Computed values

At the HSE06 level, PaCe₄S₁₀ (I4/m, tetragonal) shows a calculated band gap of 1.08 eV.

According to r2SCAN, pyrochlore calcium pyroantimonate (for T = 300 K) has a phonon frequency below which 50% of the heat is carried of 80 1/cm and a phonon frequency below which 90% of the heat is carried of 217 1/cm.

According to r2SCAN, TaY₃O₇ (C222₁, orthorhombic) has a direction-averaged coefficient of linear thermal expansion (CLTE) at 300 K of 4.2 ppm/K, an average linear thermal expansion coefficient between 300 and 1000 K of 5.3 ppm/K, a fully quasi-harmonic thermal expansion coefficient at 300 K of 4.3 ppm/K, a mean Gruneisen coefficient γ(300 K) of 0.72, a (∂P/∂T)_V at 300 K of 1.8 MPa/K and a zero-point lattice expansion ΔV/V of 0.54 % of volume.

According to r2SCAN, RhCuGa4 (I41/amd) has a ρ × λ (worst axis) of 10.2 ×10⁻¹⁶ Ω m².